Computed values

When monoclinic CeHo₃S₆ [P2₁/m, monoclinic] is calculated with r2SCAN, the local magnetic moment on Ce excluding the Ho 4f moments is 0.99 μ_B.